Simulation summary

| compound | space group | theory | remark | result |
|---|---|---|---|---|
| Fe3Cu4Ga | P4/mmm | r2SCAN meta-GGA | another spin order may be lower | magnetic moment 8.26 μB per formula unit |
| SbTeF | P6_3mc | r2SCAN+D4 | - | total magnetic moment 0.00 μB per formula unit |
| C16Co2F24Se8 | P-1 | DFT-LDA | - | magnetic moment 0.00 μB per formula unit |
| Zr10N11 | P-3m1 | r2SCAN meta-GGA | - | net moment 0.00 μB per formula unit |
| lammerite-β (Cu3(AsO4)2) | P21/c | r2SCAN+U | - | total magnetic moment 0.00 μB/formula unit |
| Mn2OF3 | Imma | PBE+U | - | total spin moment 9.0 μB per formula unit |
| LaTaO4 | Cmc21 | HSE06 hybrid DFT | - | total spin moment per formula unit 0.00 μB |
| Mo4MnAs | P4/mcc | DFT (PBE) | - | total magnetic moment 0.00 μB per formula unit |
| Zn2Al3Sb3Te2 | Imm2 | r2SCAN+rVV10 | - | magnetic moment per formula unit 0.00 μB |
| BaHgO2 | P6_322 | r2SCAN meta-GGA | - | magnetic moment per formula unit 0.00 μB |
| Co3Pt2Cu2 | C2/m | DFT (PBEsol) | another spin order may be lower | magnetic moment per formula unit 5.80 μB |
| KAuO | I4/mmm | r2SCAN meta-GGA | - | total spin moment 0.00 μB/formula unit |
| C15 LaRh2 | - | r2SCAN meta-GGA | - | magnetic moment 0.00 μB/formula unit |
| CdSn2Se3 | P-3m1 | r2SCAN meta-GGA | - | magnetic moment 0.00 μB per formula unit |
| CaZrMo(PO4)3 | R3c | r2SCAN+U | - | magnetic moment 0.00 μB per formula unit |
| Mn4AlZn3 | I4/mmm | SOGGA | another spin order may be lower | net magnetic moment per formula unit 11.53 μB |
| YCo4Ga | Cmmm | revTPSS | - | total spin moment 0.00 μB per formula unit |
| NiGaSn | I4/mmm | r2SCAN meta-GGA | - | total spin moment 0.00 μB/formula unit |
| TcPd2 | Immm | r2SCAN meta-GGA | - | magnetic moment 0.00 μB per formula unit |
| MnAsSe | P21/c | HISS | - | magnetic moment 1.99 μB per formula unit |
| RbPuTeCl2 | Cmcm | r2SCAN+rVV10 | - | net magnetic moment 5.0 μB/formula unit |
| AcB6 | Pm-3m | r2SCAN meta-GGA | - | magnetic moment 0.00 μB per formula unit |
| Bi2MnHfS6 | P2_1/c | r2SCAN+rVV10 | - | net magnetic moment 0.00 μB per formula unit |
| Cr4B | Cmcm | r2SCAN meta-GGA | - | magnetic moment 0.00 μB per formula unit |